With r2SCAN+rVV10, we obtain for amorphous Si₆₀B₂₇N₁₃ (2.103 g/cm3) (remark: a learned potential made the glass) a Cahill-Pohl minimum thermal conductivity at 300 K of 1.2 W/(m K), a Cahill-Pohl minimum thermal conductivity at high temperature of 1.5 W/(m K), a longitudinal speed of sound of 7.89 km/s and a transverse speed of sound of 4.73 km/s.